In3AlAs4 [#160], neutral native As interstitial (As_i), 48-atom cell, from the pure elements; r²SCAN; E_f: 2.4 eV
Ca5Zn2Sb [#69], neutral Sb vacancy (V_Sb), 32-atom cell, from the pure elements; HSE06 (remark: doubtful: it includes the strain energy of another functional's geometry); E_f: 3.0 eV
Sr5La2Pd17 [#156], neutral Pd vacancy (V_Pd), Pd-rich; r²SCAN; E_f: 1.2 eV
Zn4SSe3 [#215], neutral Zn vacancy (V_Zn), 32-atom cell, from the pure elements; MACE-MPA-0+D3(BJ) (machine-learned potential); E_f: 2.6 eV
PbNb3S6 [#193], neutral S vacancy (V_S), S-rich; r²SCAN; E_f: 3.6 eV
Sr2ZnGe2OS6 [P-421m], neutral Sr vacancy, Sr-rich; r²SCAN; E_f: 7.4 eV
TaRu2Rh [#123], neutral Ta vacancy (V_Ta), 32-atom cell, from the pure elements; PET-OMat-S (machine-learned potential); E_f: 4.4 eV
Mg3Cd5Te8 [#6], neutral Mg vacancy (V_Mg) (site 2 of 3), 32-atom cell, from the pure elements; PBEsol; E_f: 3.5 eV
Ni3In7 [#229], neutral In vacancy (V_In) (4-fold site), 40-atom cell, Ni-rich; PBEsol; E_f: 1.8 eV
GeSi7 [#31], neutral antisite Si on the Ge sublattice (Si_Ge), 32-atom cell, Si-rich; PBEsol; E_f: 0.0 eV
Zr6RuSb2 [P-62m], neutral Zr vacancy, Zr-rich; r²SCAN; E_f: 2.6 eV
LaMo6Se8 [#148], neutral La vacancy (V_La), La-rich; r²SCAN; E_f: 5.2 eV
SrY3Zn4 [#123], neutral interstitial H atom (H_i), 32-atom cell, from the pure elements; PBEsol; E_f: -0.4 eV
LaYTiO5 [#1], neutral antisite Ti on the La sublattice (Ti_La), 32-atom cell, from the pure elements; HSE06; E_f: 1.0 eV
WRuO4 [#65], neutral O vacancy (V_O) (next to 2 Ru and 1 W), 24-atom cell, from the pure elements; r²SCAN; E_f: 4.5 eV
TiTaGe [I4/mmm], neutral Ti vacancy, 30-atom cell, from the pure elements; r²SCAN; E_f: 3.5 eV
Ca2PtAu [#38], neutral Ca vacancy (V_Ca) (next to 3 Au and 4 Pt), 24-atom cell, from the pure elements; LDA (remark: doubtful: it includes the strain energy of another functional's geometry); E_f: 4.1 eV
Rb5RhSeO2 [#123], neutral Se vacancy (V_Se), 36-atom cell, from the pure elements; r²SCAN; E_f: 4.4 eV
NASICON-type AgSn2(PO4)3, neutral Ag vacancy (V_Ag), Ag-rich; r²SCAN; E_f: 1.1 eV
HAlSO5 [#15], neutral native H interstitial (H_i), 32-atom cell, from the pure elements; PET-OMat-S (machine-learned potential) (remark: doubtful: the cell's symmetry or starting geometry may have kept it from a lower structure); E_f: 1.0 eV
Zn3S2Se [#6], neutral Zn vacancy (V_Zn) (site 6 of 6), 24-atom cell, from the pure elements; PBEsol; E_f: 3.7 eV
β-In2S3, neutral In vacancy (V_In), site 8e at 0 0.25 0.2, In-rich; r²SCAN; E_f: 4.2 eV
VPd9Zn2 [#123], neutral Zn vacancy (Vac_Zn), 48-atom cell, from the pure elements; r2SCAN+SOC (remark: doubtful: it includes the strain energy of another functional's geometry); E_f: 2.6 eV
BaAl2Sn2 [#129], neutral antisite Sn on the Al sublattice (Sn_Al) (4-fold site), 30-atom cell, from the pure elements; PBEsol; E_f: 0.0 eV